Calculated properties

1. lithium zirconium nitride (Li2ZrN2) (space group P-3m1, #164), temperature: 300 K: r2SCAN phonon frequency at 50% of cumulative κ_lat (grain size 100 nm) 155 cm-1, phonon frequency at 90% of cumulative κ_lat (grain size 100 nm) 389 cm-1
2. RhPu2N2 (space group I4/mmm, #139): HSE06 theoretical bandgap 0.00 eV
3. VRhZn (space group P4/nmm, #129), (001) in-plane biaxial strain of -3%, no out-of-plane cell relaxation: PET-OMAD-S (machine-learned potential) lowest optical phonon frequency at Γ (imaginary shown as negative) 112.1 cm-1
4. Ra3Y4O9 (space group R32, #155): r2SCAN ion-clamped dielectric constant (r²SCAN) 4.00
5. Ba3Er4O9 (space group R32, #155): HSE06 clamped-ion dielectric permittivity ε(∞) 3.70, optical index n 1.92, birefringence 0.026, sub-bandgap reflectance 0.100, α_e 29.9 Å³ per formula unit
6. CaRhIn (space group Pnma, #62): r2SCAN root mean square displacement (RMSD) of Ca along the crystallographic a axis at 298 K 0.102 angstrom, root-mean-square displacement of calcium atoms along b at 298 K 0.108 angstrom, rms vibrational amplitude of calcium in the c direction at 298 K 0.103 angstrom, root mean square displacement (RMSD) of Rh along the crystallographic a axis at 298 K 0.103 angstrom, root-mean-square displacement of rhodium atoms along b at 298 K 0.102 angstrom, rms vibrational amplitude of rhodium in the c direction at 298 K 0.099 angstrom
7. calcium carbonate-IIIb: r2SCAN dimensionless Fröhlich coupling strength for electrons 6.20, Frohlich coupling strength for holes 7.65, average energy of the polar longitudinal-optic modes 58 meV
8. C13H12N4O2 (space group P2_1/m, #11): r2SCAN+rVV10 energy above hull (E_hull) 278 meV atom⁻¹, cohesive energy per atom 5.02 eV atom⁻¹, volumetric mass density 1.47 g/cm³
9. CaCu2O4 (space group Pmna, #53), (001) facet, terminated by half a layer of O over Cu, from the bulk band edges: r2SCAN surface ionization potential 7.21 eV
10. Li3Pt3As2 (space group Cmcm, #63): r2SCAN formation enthalpy -0.63 eV atom⁻¹
11. Y3BiO3 (space group C2/m, #12): HSE06+SOC undoped electrical conductivity over relaxation time along the best-conducting direction at 600 K 0.091 ×10¹⁸ per Ω m s, undoped electrical conductivity over relaxation time along the best-conducting direction at 900 K 1.4 ×10¹⁸ per Ω m s, intrinsic conductivity per relaxation time σ/τ at 600 K along the second most conductive axis 0.0072 ×10¹⁸ per Ω m s, intrinsic conductivity per relaxation time σ/τ at 900 K along the second most conductive axis 0.090 ×10¹⁸ per Ω m s, undoped electrical conductivity over relaxation time along the third principal axis at 600 K 0.0030 ×10¹⁸ per Ω m s, undoped electrical conductivity over relaxation time along the third principal axis at 900 K 0.039 ×10¹⁸ per Ω m s
12. RbAlBr4 (space group Pnma, #62): r2SCAN+rVV10 energy above hull (E_hull) 0.0 meV atom⁻¹, cohesive energy per atom 3.33 eV atom⁻¹, volumetric mass density 3.45 g/cm³
13. lanthanum oxide fluoride (LaOF) (space group P4/nmm, #129): HSE06 theoretical lowest direct bandgap 6.14 eV, theoretical SOC-corrected band gap 6.12 eV
14. MnNi2Al3 (space group P4/mmm), (001) surface, ending in Ni over Al and Ni: r2SCAN work function Φ 4.63 eV
15. OsAu5 (space group Cmmm, #65): PBEsol formation enthalpy 0.43 eV atom⁻¹
16. KAgCr2O7 (space group Pnma): r2SCAN (remark: elastically unstable) elastic constant C11 46.8 GPa, elastic constant C12 28.1 GPa, elastic constant C13 15.7 GPa, elastic constant C22 76.4 GPa, elastic constant C23 17.9 GPa, elastic constant C33 39.6 GPa
17. Mg2ZrN2 (space group P-3m1, #164): r2SCAN+SOC atomic volume 13.7 Å³/atom
18. trirutile cobalt(II) antimonate, (001) facet, terminated by CoO2 over SbO2, from the bulk band edges: HSE06 E_vac − E_CBM 4.95 eV
19. a-(In2O3)0.446(Al2O3)0.207(WO3)0.198(ZnO)0.149: r2SCAN+rVV10 (remark: a learned potential made the glass; this method failed its lab check; its conductivities tend to be low) k_AF (T = 100 K) 0.384 W/(m·K), k_AF (T = 150 K) 0.506 W/(m·K), k_AF (T = 200 K) 0.593 W/(m·K), k_AF (T = 250 K) 0.656 W/(m·K), k_AF (T = 400 K) 0.757 W/(m·K), k_AF (T = 500 K) 0.789 W/(m·K)
20. Ba4Zr3O10 (space group I4/mmm, #139), Al_{Zr}, Wyckoff position 4e (0, 0, 0.14), at the chemical potential limit most favorable to the defect: r2SCAN with HSE06 band edges (remark: further charges may be stable) energy of defect formation with the Fermi level at the gap centre 0.26 eV
21. Cs3Na2Cl5 (space group Immm): r2SCAN+rVV10 energy above hull (E_hull) 24 meV atom⁻¹, cohesive energy per atom 3.36 eV atom⁻¹, volumetric mass density 3.36 g/cm³
22. K2TlCl3 (space group Immm, #71), (001) facet, slab thickness = 13.3 Å: HSE06 E_vac − E_CBM 1.02 eV
23. MgSiAsP (space group Cc), Si vacancy: r2SCAN with HSE06 band edges (remark: further charges may be stable) emission bandwidth at 300 K for electron capture by a center of charge +1 0.43 eV
24. Zn5Se4S (space group P3m1, #156): a fit to the RPA's screening (on r2SCAN's bands) inverse screening length 1.23 Å⁻¹